DFT results

| Crystal | Space group | System | Functional | Mean isomer shift δ with respect to InSb [mm/s] |
|---|---|---|---|---|
| U3MnSb5 | P63/mcm | 121Sb Mössbauer spectrum | r²SCAN | 0.45 |
| Ag3Sb4Te8 | C2/m, no. 12 | 121Sb Mössbauer resonance | r2SCAN+rVV10 | -5.10 |